{"formula": "SrMgCr(PO4)2", "sg": "P-1, triclinic", "xc": "r²SCAN+U", "vibrational free energy at 50 K [meV per atom]": 86, "vibrational free energy at 100 K [meV per atom]": 85, "vibrational free energy at 200 K [meV per atom]": 77, "vibrational free energy at 298 K [meV per atom]": 62, "vibrational free energy at 600 K [meV per atom]": -14, "vibrational free energy at 1000 K [meV per atom]": -168}
{"formula": "NASICON Ti2(PO4)3", "xc": "r²SCAN", "vibrational free energy at 50 K [meV per atom]": 88, "vibrational free energy at 100 K [meV per atom]": 87, "vibrational free energy at 200 K [meV per atom]": 79, "vibrational free energy at 298 K [meV per atom]": 64, "vibrational free energy at 600 K [meV per atom]": -11, "vibrational free energy at 1000 K [meV per atom]": -163}
{"formula": "tolbachite (CuCl2)", "xc": "r²SCAN+rVV10", "vibrational free energy at 50 K [meV per atom]": 32, "vibrational free energy at 100 K [meV per atom]": 28, "vibrational free energy at 200 K [meV per atom]": 8, "vibrational free energy at 298 K [meV per atom]": -23, "vibrational free energy at 600 K [meV per atom]": -158, "vibrational free energy at 1000 K [meV per atom]": -398}
{"formula": "Ti2Pt2AlSb", "sg": "I-42d, tetragonal", "xc": "r²SCAN", "vibrational free energy at 50 K [meV per atom]": 36, "vibrational free energy at 100 K [meV per atom]": 33, "vibrational free energy at 200 K [meV per atom]": 17, "vibrational free energy at 298 K [meV per atom]": -10, "vibrational free energy at 600 K [meV per atom]": -133, "vibrational free energy at 1000 K [meV per atom]": -355}
{"formula": "Sr2Cu2CoO2S2", "sg": "I4/mmm, tetragonal", "xc": "r²SCAN", "vibrational free energy at 50 K [meV per atom]": 37, "vibrational free energy at 100 K [meV per atom]": 33, "vibrational free energy at 200 K [meV per atom]": 15, "vibrational free energy at 298 K [meV per atom]": -14, "vibrational free energy at 600 K [meV per atom]": -142, "vibrational free energy at 1000 K [meV per atom]": -371}
{"formula": "TlMnF4", "sg": "C2/c, monoclinic", "xc": "r²SCAN+U", "vibrational free energy at 50 K [meV per atom]": 43, "vibrational free energy at 100 K [meV per atom]": 38, "vibrational free energy at 200 K [meV per atom]": 19, "vibrational free energy at 298 K [meV per atom]": -9, "vibrational free energy at 600 K [meV per atom]": -137, "vibrational free energy at 1000 K [meV per atom]": -363}
{"formula": "B2S3", "sg": "P2_1/c, monoclinic", "xc": "r²SCAN+rVV10", "vibrational free energy at 50 K [meV per atom]": 79, "vibrational free energy at 100 K [meV per atom]": 76, "vibrational free energy at 200 K [meV per atom]": 64, "vibrational free energy at 298 K [meV per atom]": 46, "vibrational free energy at 600 K [meV per atom]": -44, "vibrational free energy at 1000 K [meV per atom]": -216}
{"formula": "KMgMnCl6", "sg": "C2/c, monoclinic", "xc": "r²SCAN+U+rVV10", "vibrational free energy at 50 K [meV per atom]": 31, "vibrational free energy at 100 K [meV per atom]": 26, "vibrational free energy at 200 K [meV per atom]": 6, "vibrational free energy at 298 K [meV per atom]": -26, "vibrational free energy at 600 K [meV per atom]": -164, "vibrational free energy at 1000 K [meV per atom]": -408}
{"formula": "ordered SrTe0.5Se0.5", "sg": "R-3m, rhombohedral", "xc": "r²SCAN+rVV10", "vibrational free energy at 50 K [meV per atom]": 19, "vibrational free energy at 100 K [meV per atom]": 13, "vibrational free energy at 200 K [meV per atom]": -14, "vibrational free energy at 298 K [meV per atom]": -53, "vibrational free energy at 600 K [meV per atom]": -217, "vibrational free energy at 1000 K [meV per atom]": -495}
{"formula": "TlHCO2", "sg": "Pnna, orthorhombic", "xc": "r²SCAN", "vibrational free energy at 50 K [meV per atom]": 123, "vibrational free energy at 100 K [meV per atom]": 118, "vibrational free energy at 200 K [meV per atom]": 100, "vibrational free energy at 298 K [meV per atom]": 74, "vibrational free energy at 600 K [meV per atom]": -35, "vibrational free energy at 1000 K [meV per atom]": -225}
{"formula": "CaCuSeF", "sg": "P4/nmm, tetragonal", "xc": "r²SCAN", "vibrational free energy at 50 K [meV per atom]": 32, "vibrational free energy at 100 K [meV per atom]": 28, "vibrational free energy at 200 K [meV per atom]": 9, "vibrational free energy at 298 K [meV per atom]": -21, "vibrational free energy at 600 K [meV per atom]": -156, "vibrational free energy at 1000 K [meV per atom]": -393}
{"formula": "LiScO2", "sg": "I4_1/amd, tetragonal", "xc": "r²SCAN", "vibrational free energy at 50 K [meV per atom]": 68, "vibrational free energy at 100 K [meV per atom]": 67, "vibrational free energy at 200 K [meV per atom]": 60, "vibrational free energy at 298 K [meV per atom]": 47, "vibrational free energy at 600 K [meV per atom]": -31, "vibrational free energy at 1000 K [meV per atom]": -190}
{"formula": "K2CuP", "sg": "Cmcm, orthorhombic", "xc": "r²SCAN+rVV10", "vibrational free energy at 50 K [meV per atom]": 26, "vibrational free energy at 100 K [meV per atom]": 21, "vibrational free energy at 200 K [meV per atom]": -2, "vibrational free energy at 298 K [meV per atom]": -36, "vibrational free energy at 600 K [meV per atom]": -185, "vibrational free energy at 1000 K [meV per atom]": -441}
{"formula": "ordered Cs0.2K0.8I", "sg": "Immm, orthorhombic", "xc": "r²SCAN+rVV10", "vibrational free energy at 50 K [meV per atom]": 11, "vibrational free energy at 100 K [meV per atom]": -1, "vibrational free energy at 200 K [meV per atom]": -39, "vibrational free energy at 298 K [meV per atom]": -90, "vibrational free energy at 600 K [meV per atom]": -290, "vibrational free energy at 1000 K [meV per atom]": -615}
{"formula": "ordered Hf0.25Zr0.75S2", "sg": "R-3m, rhombohedral", "xc": "r²SCAN+rVV10", "vibrational free energy at 50 K [meV per atom]": 40, "vibrational free energy at 100 K [meV per atom]": 37, "vibrational free energy at 200 K [meV per atom]": 21, "vibrational free energy at 298 K [meV per atom]": -4, "vibrational free energy at 600 K [meV per atom]": -123, "vibrational free energy at 1000 K [meV per atom]": -339}
{"formula": "TaW3", "sg": "Cmcm, orthorhombic", "xc": "r²SCAN", "vibrational free energy at 50 K [meV per atom]": 30, "vibrational free energy at 100 K [meV per atom]": 27, "vibrational free energy at 200 K [meV per atom]": 9, "vibrational free energy at 298 K [meV per atom]": -19, "vibrational free energy at 600 K [meV per atom]": -150, "vibrational free energy at 1000 K [meV per atom]": -384}
{"formula": "Ag2MgSnS4", "sg": "I-4, tetragonal", "xc": "r²SCAN", "vibrational free energy at 50 K [meV per atom]": 33, "vibrational free energy at 100 K [meV per atom]": 28, "vibrational free energy at 200 K [meV per atom]": 6, "vibrational free energy at 298 K [meV per atom]": -26, "vibrational free energy at 600 K [meV per atom]": -167, "vibrational free energy at 1000 K [meV per atom]": -412}
{"formula": "Ba2TaVO6", "sg": "I4/mmm", "xc": "r²SCAN+U", "vibrational free energy at 50 K [meV per atom]": 58, "vibrational free energy at 100 K [meV per atom]": 56, "vibrational free energy at 200 K [meV per atom]": 46, "vibrational free energy at 298 K [meV per atom]": 27, "vibrational free energy at 600 K [meV per atom]": -68, "vibrational free energy at 1000 K [meV per atom]": -250}
{"formula": "ZnBeSi2N4", "sg": "I-4, tetragonal", "xc": "r²SCAN", "vibrational free energy at 50 K [meV per atom]": 104, "vibrational free energy at 100 K [meV per atom]": 103, "vibrational free energy at 200 K [meV per atom]": 100, "vibrational free energy at 298 K [meV per atom]": 92, "vibrational free energy at 600 K [meV per atom]": 40, "vibrational free energy at 1000 K [meV per atom]": -80}
{"formula": "LiAg2VO4", "sg": "I-4, tetragonal", "xc": "r²SCAN", "vibrational free energy at 50 K [meV per atom]": 59, "vibrational free energy at 100 K [meV per atom]": 55, "vibrational free energy at 200 K [meV per atom]": 39, "vibrational free energy at 298 K [meV per atom]": 15, "vibrational free energy at 600 K [meV per atom]": -96, "vibrational free energy at 1000 K [meV per atom]": -298}
{"formula": "K3ScSb2O6", "sg": "P-3m1", "xc": "r²SCAN", "vibrational free energy at 50 K [meV per atom]": 50, "vibrational free energy at 100 K [meV per atom]": 48, "vibrational free energy at 200 K [meV per atom]": 34, "vibrational free energy at 298 K [meV per atom]": 11, "vibrational free energy at 600 K [meV per atom]": -99, "vibrational free energy at 1000 K [meV per atom]": -302}
{"formula": "KZnBe3F9", "sg": "P-6c2, hexagonal", "xc": "r²SCAN", "vibrational free energy at 50 K [meV per atom]": 70, "vibrational free energy at 100 K [meV per atom]": 68, "vibrational free energy at 200 K [meV per atom]": 57, "vibrational free energy at 298 K [meV per atom]": 38, "vibrational free energy at 600 K [meV per atom]": -54, "vibrational free energy at 1000 K [meV per atom]": -230}
{"formula": "CuMnHfS4", "sg": "Imma, orthorhombic", "xc": "r²SCAN", "vibrational free energy at 50 K [meV per atom]": 37, "vibrational free energy at 100 K [meV per atom]": 33, "vibrational free energy at 200 K [meV per atom]": 17, "vibrational free energy at 298 K [meV per atom]": -10, "vibrational free energy at 600 K [meV per atom]": -135, "vibrational free energy at 1000 K [meV per atom]": -359}
{"formula": "CuRuTeO6", "sg": "C2/c, monoclinic", "xc": "r²SCAN", "vibrational free energy at 50 K [meV per atom]": 67, "vibrational free energy at 100 K [meV per atom]": 65, "vibrational free energy at 200 K [meV per atom]": 56, "vibrational free energy at 298 K [meV per atom]": 40, "vibrational free energy at 600 K [meV per atom]": -45, "vibrational free energy at 1000 K [meV per atom]": -214}
{"formula": "Ba2Sr2Bi2O", "sg": "I4/mmm", "xc": "r²SCAN+rVV10", "vibrational free energy at 50 K [meV per atom]": 19, "vibrational free energy at 100 K [meV per atom]": 11, "vibrational free energy at 200 K [meV per atom]": -19, "vibrational free energy at 298 K [meV per atom]": -60, "vibrational free energy at 600 K [meV per atom]": -232, "vibrational free energy at 1000 K [meV per atom]": -519}
{"formula": "CuS2F", "sg": "C222_1, orthorhombic", "xc": "r²SCAN+rVV10", "vibrational free energy at 50 K [meV per atom]": 44, "vibrational free energy at 100 K [meV per atom]": 41, "vibrational free energy at 200 K [meV per atom]": 26, "vibrational free energy at 298 K [meV per atom]": 1, "vibrational free energy at 600 K [meV per atom]": -115, "vibrational free energy at 1000 K [meV per atom]": -327}
{"formula": "La3YSc4O12", "sg": "Pm, monoclinic", "xc": "r²SCAN", "vibrational free energy at 50 K [meV per atom]": 59, "vibrational free energy at 100 K [meV per atom]": 57, "vibrational free energy at 200 K [meV per atom]": 48, "vibrational free energy at 298 K [meV per atom]": 30, "vibrational free energy at 600 K [meV per atom]": -62, "vibrational free energy at 1000 K [meV per atom]": -240}
{"formula": "Ba2AuBi", "sg": "Fm-3m, cubic", "xc": "r²SCAN+rVV10", "vibrational free energy at 50 K [meV per atom]": 8, "vibrational free energy at 100 K [meV per atom]": -5, "vibrational free energy at 200 K [meV per atom]": -47, "vibrational free energy at 298 K [meV per atom]": -102, "vibrational free energy at 600 K [meV per atom]": -314, "vibrational free energy at 1000 K [meV per atom]": -655}
{"formula": "Cu2HgSnTe2Se2", "sg": "C2, monoclinic", "xc": "r²SCAN+rVV10", "vibrational free energy at 50 K [meV per atom]": 21, "vibrational free energy at 100 K [meV per atom]": 13, "vibrational free energy at 200 K [meV per atom]": -15, "vibrational free energy at 298 K [meV per atom]": -54, "vibrational free energy at 600 K [meV per atom]": -220, "vibrational free energy at 1000 K [meV per atom]": -500}
{"formula": "CaTiTeO6", "sg": "P-31c", "xc": "r²SCAN", "vibrational free energy at 50 K [meV per atom]": 73, "vibrational free energy at 100 K [meV per atom]": 71, "vibrational free energy at 200 K [meV per atom]": 64, "vibrational free energy at 298 K [meV per atom]": 49, "vibrational free energy at 600 K [meV per atom]": -30, "vibrational free energy at 1000 K [meV per atom]": -190}
{"formula": "purple plague (AuAl2)", "sg": "Fm-3m", "xc": "r²SCAN", "vibrational free energy at 50 K [meV per atom]": 37, "vibrational free energy at 100 K [meV per atom]": 34, "vibrational free energy at 200 K [meV per atom]": 18, "vibrational free energy at 298 K [meV per atom]": -8, "vibrational free energy at 600 K [meV per atom]": -129, "vibrational free energy at 1000 K [meV per atom]": -350}
{"formula": "Ba2OS", "sg": "Pmn2_1, orthorhombic", "xc": "r²SCAN+rVV10", "vibrational free energy at 50 K [meV per atom]": 27, "vibrational free energy at 100 K [meV per atom]": 22, "vibrational free energy at 200 K [meV per atom]": 0.0, "vibrational free energy at 298 K [meV per atom]": -34, "vibrational free energy at 600 K [meV per atom]": -179, "vibrational free energy at 1000 K [meV per atom]": -432}